Crystal, Space group, Method, Result
tetragonal MnPdAu2, P4/mmm, r2SCAN, Fermi-level DOS projected onto Mn 3d orbitals (per eV per Mn atom) 0.11; Fermi-level DOS projected onto Pd 4d orbitals (per eV per Pd atom) 0.098; Fermi-level DOS projected onto Au 5d orbitals (per eV per Au atom) 0.058
rhombohedral Y3Ni7B2, R-3m, r2SCAN, Fermi-level DOS projected onto Y 4d orbitals (per eV per Y atom) 0.58; Fermi-level DOS projected onto Ni 3d orbitals (per eV per Ni atom) 0.53; Fermi-level DOS projected onto B 2p orbitals (per eV per B atom) 0.29
GdMnGe, Pnma, r2SCAN, Fermi-level DOS projected onto Gd 5d orbitals (per eV per Gd atom) 0.50; Fermi-level DOS projected onto Gd 4f orbitals (per eV per Gd atom) 0.022; Fermi-level DOS projected onto Mn 3d orbitals (per eV per Mn atom) 0.50; Fermi-level DOS projected onto Ge 4s orbitals (per eV per Ge atom) 0.015; Fermi-level DOS projected onto Ge 4p orbitals (per eV per Ge atom) 0.10
orthorhombic Er5Pd2In4, Pbam, r2SCAN, Fermi-level DOS projected onto Er 5d orbitals (per eV per Er atom) 0.74; Fermi-level DOS projected onto Pd 4d orbitals (per eV per Pd atom) 0.11; Fermi-level DOS projected onto In 5s orbitals (per eV per In atom) 0.031; Fermi-level DOS projected onto In 5p orbitals (per eV per In atom) 0.36
Y2MgGe2, P4/mbm, r2SCAN, Fermi-level DOS projected onto Y 4d orbitals (per eV per Y atom) 0.43; Fermi-level DOS projected onto Ge 4s orbitals (per eV per Ge atom) 0.003; Fermi-level DOS projected onto Ge 4p orbitals (per eV per Ge atom) 0.13
orthorhombic CuScZrSe4, Imma, r2SCAN, Fermi-level DOS projected onto Cu 3d orbitals (per eV per Cu atom) 0.025; Fermi-level DOS projected onto Sc 3d orbitals (per eV per Sc atom) 0.005; Fermi-level DOS projected onto Zr 4d orbitals (per eV per Zr atom) 0.013; Fermi-level DOS projected onto Se 4p orbitals (per eV per Se atom) 0.014
RuIr, Pmma, r2SCAN, Fermi-level DOS projected onto Ru 4d orbitals (per eV per Ru atom) 0.96; Fermi-level DOS projected onto Ir 5d orbitals (per eV per Ir atom) 0.68
Pd8Al2Sn, C2/m, r2SCAN, Fermi-level DOS projected onto Pd 4d orbitals (per eV per Pd atom) 0.28; Fermi-level DOS projected onto Al 3p orbitals (per eV per Al atom) 0.34; Fermi-level DOS projected onto Sn 5s orbitals (per eV per Sn atom) 0.097; Fermi-level DOS projected onto Sn 5p orbitals (per eV per Sn atom) 0.41
tetragonal ScTa4C4, I4/m, r2SCAN, Fermi-level DOS projected onto Sc 3d orbitals (per eV per Sc atom) 0.31; Fermi-level DOS projected onto Ta 5d orbitals (per eV per Ta atom) 0.25; Fermi-level DOS projected onto C 2p orbitals (per eV per C atom) 0.054
monoclinic Mg8Rh2Pd, C2/m, r2SCAN, Fermi-level DOS projected onto Rh 4d orbitals (per eV per Rh atom) 0.33; Fermi-level DOS projected onto Pd 4d orbitals (per eV per Pd atom) 0.13
tetragonal ScZn8, I4/mmm, r2SCAN, Fermi-level DOS projected onto Sc 3d orbitals (per eV per Sc atom) 0.86; Fermi-level DOS projected onto Zn 3d orbitals (per eV per Zn atom) 0.008
La2Cu2Au3, Cmcm, r2SCAN, Fermi-level DOS projected onto La 5d orbitals (per eV per La atom) 1.05; Fermi-level DOS projected onto La 4f orbitals (per eV per La atom) 0.13; Fermi-level DOS projected onto Cu 3d orbitals (per eV per Cu atom) 0.077; Fermi-level DOS projected onto Au 5d orbitals (per eV per Au atom) 0.064
tetragonal Mn4Pd3Au8, P4/mmm, r2SCAN, Fermi-level DOS projected onto Mn 3d orbitals (per eV per Mn atom) 0.24; Fermi-level DOS projected onto Pd 4d orbitals (per eV per Pd atom) 0.16; Fermi-level DOS projected onto Au 5d orbitals (per eV per Au atom) 0.063
hexagonal SrPtSb, P-6m2, r2SCAN+rVV10, Fermi-level DOS projected onto Sr 4d orbitals (per eV per Sr atom) 0.33; Fermi-level DOS projected onto Pt 5d orbitals (per eV per Pt atom) 0.50; Fermi-level DOS projected onto Sb 5s orbitals (per eV per Sb atom) 0.025; Fermi-level DOS projected onto Sb 5p orbitals (per eV per Sb atom) 0.76
La2Pd4GaSi3, P-4m2, r2SCAN, Fermi-level DOS projected onto La 5d orbitals (per eV per La atom) 0.82; Fermi-level DOS projected onto La 4f orbitals (per eV per La atom) 0.078; Fermi-level DOS projected onto Pd 4d orbitals (per eV per Pd atom) 0.28; Fermi-level DOS projected onto Ga 4s orbitals (per eV per Ga atom) 0.033; Fermi-level DOS projected onto Ga 4p orbitals (per eV per Ga atom) 0.53; Fermi-level DOS projected onto Si 3p orbitals (per eV per Si atom) 0.52
Ti2ZnN, R-3m, r2SCAN, Fermi-level DOS projected onto Ti 3d orbitals (per eV per Ti atom) 1.02; Fermi-level DOS projected onto Zn 3d orbitals (per eV per Zn atom) 0.016; Fermi-level DOS projected onto N 2p orbitals (per eV per N atom) 0.065